{"formula": "Sr2Ca2NiMnNb2O12", "sg": "Cc", "xc": "r2SCAN meta-GGA", "density [g/cm³]": 5.21, "energy above competing phases [meV/atom]": 22, "cohesive energy [eV/atom]": 5.98}
{"formula": "niobium gallium silicide (Nb5GaSi2)", "sg": "I4/mcm", "xc": "r2SCAN meta-GGA", "states at the Fermi level [per eV per atom]": 0.64}
{"formula": "rubidium actinium tantalum oxide (Rb2AcTa2O7)", "sg": "I4/mmm", "xc": "r2SCAN meta-GGA", "calculated band gap with spin-orbit coupling [eV]": 0.00}
{"formula": "MnFe", "sg": "Pmmn", "xc": "r2SCAN meta-GGA", "volume [Å³/atom]": 12.6}